Crystal & Space group & System & Theory & Remark & Result \\
\hline
La₃YAg₂ & Pmc2₁ & - & r2SCAN & - & real part of the dielectric function at 633 nm -7.7; imaginary part of the dielectric constant at a wavelength of 633 nm 20 \\
RbNpSeS & R3m & - & r²SCAN+rVV10 & - & volume per atom 30.4 Å³ per atom \\
Ba₄RhSbO₈ & Cmmm & Sb-on-Rh antisite defect (SbRh), optimal growth conditions for forming the defect & r²SCAN with HSE06 band edges & further charges may be stable & formation energy at the VBM for charge state +2 -2.30 eV \\
LiMoRuGa & F-43m & calculated at 300 K & r2SCAN & - & cubic-to-harmonic force ratio in percent at classical thermal displacements 12; percent of heat-carrying phonon scattering due to four-phonon processes 8; percentage contribution of tunneling to thermal conductivity 1 \\